Computed values

Q: What does r2SCAN+U give for Ac1 O6 Sr2 U1 (P2$_1$/c)?
A: The spontaneous magnetization is 0.069 T.

Q: What does r2SCAN+rVV10 give for C$_{20}$H$_{20}$AsF$_6$O$_4$S$_{12}$ (P$\bar{1}$)?
A: The λ$_{dip}$ (reflectance) is 650 nm and the dip reflectance is 8 %.

Q: What does r2SCAN+rVV10 give for BaCuBi (P63/mmc)?
A: The bulk elastic modulus is 45 GPa.

Q: What does r2SCAN+rVV10 with HSE06 band edges give for N on Se's site in Ga5As3Se3 (Pmm2) (site 2h at 0.5 0.35 0.28, in the growth that favours it most) (remark: further charges may be stable)?
A: The formation energy ΔE$_f$ with the Fermi level at the center of the bandgap is 1.75 eV.

Q: What does r²SCAN give for Hf$_2$CSe MAX phase?
A: The ΔH$_f$ is -1.31 eV atom⁻¹.

Task: estimate the r2SCAN+rVV10 result for Bi2 Eu1 Mn1 (I4/mmm).
Answer: abs. cross section per particle volume (small sphere in water, 400–700 nm) 15 μm²/μm³ and abs. cross section per particle volume (small sphere in water, 700–1350 nm) 7.4 μm²/μm³

Task: estimate the r2SCAN+rVV10 result for a tetragonal ZnSnAs$_2$(110)/tetragonal ZnSnP$_2$(110) heterostructure (remark: not checked against measurements).
Answer: VBO (ZnSnAs$_2$ − ZnSnP$_2$) 0.36 eV and CBO (ZnSnAs$_2$ − ZnSnP$_2$) -0.65 eV

Q: What does r2SCAN+rVV10 give for C$_{11}$H$_{16}$N$_4$O (P$\bar{1}$)?
A: The E_above_hull is 183 meV atom⁻¹, the cohesive energy is 4.63 eV atom⁻¹ and the ρ is 1.42 g/cm³.